DFT results

DFT-LDA gives h-BN (P63/mmc) a volume of the unit cell of 35.02 Å³ and a number of formula units Z of 2.